DFT results

crystal & symmetry & theory & remark & result \\
\hline
PtS2Cl2 & C2/m & LDA & - & unit cell volume (Z = 2) 196.1 Å³; volume per atom 19.61 Å³ \\
MgV3Fe8 & R3m & PBEsol & doubtful & volume of the conventional unit cell (hexagonal axes, 36 atoms) 420.4 Å³ \\
Ti2AlC MAX phase & - & PBE & - & volume of the unit cell 111.9 Å³; number of formula units Z 2 \\
Sn5SSe3Te & R3m & LDA & - & volume of the conventional unit cell (hexagonal axes) 781.7 Å³; number of formula units Z 3 \\
Fe4BiP & P4mm & SevenNet-0 (machine-learned potential) & - & unit cell volume (6 atoms) 83.18 Å³ \\
Ba2ThI8 & C2/m & r2SCAN+rVV10 & - & cell volume (22 atoms) 1045 Å³ \\
MgAs2P2 & P2_1/c & PBEsol & - & cell volume V (Z = 2) 212.5 Å³ \\
Ti3NbN4 & Cmmm & r²SCAN & - & conventional cell volume 157.0 Å³; number of atoms in the cell 16 \\